Simulation summary

cubic lithium sulfide (Li2S), at 5 GPa / PET-OMAD-S (machine-learned potential) / lowest zone-centre optic mode frequency (negative when imaginary): 401.7 cm^-1 / isotropically averaged linear thermal expansion coefficient (TEC) at 300 K: 14.81 ppm/°C / Grüneisen γ(300 K): 1.113 / constant-pressure heat capacity (Cp) at 300 K: 60.15 J/(mol K) / 298.15 K entropy: 51.96 J/(mol K); vs observed: Li2S (Fm-3m) at ambient pressure: standard entropy 61 J/(mol K) (298 K)
scandium bismuth antimonide (Sc4Bi3Sb) (Pm-3m, no. 221) / PBEsol / constant-pressure heat capacity (Cp) at 300 K: 194.40 J/(mol K) / 298.15 K entropy: 310.40 J/(mol K)